r²SCAN+U+rVV10 shifted to the HSE06 gap run on CsMgVBr6 [C2, #5] finished: refractive index at long wavelengths = 1.78, electronic permittivity = 3.15, refractive index at 589 nm = 1.83, birefringence at long wavelengths = 0.022, birefringence at 589 nm = 0.039, onset of direct absorption at 1 per μm = 2.73 eV
r²SCAN shifted to the HSE06 gap run on YbAl2As2O7 [R32, #155] finished: refractive index at long wavelengths = 1.88, electronic permittivity = 3.55, refractive index at 589 nm = 2.16, birefringence at long wavelengths = 0.032, birefringence at 589 nm = 0.099, onset of direct absorption at 1 per μm = 2.28 eV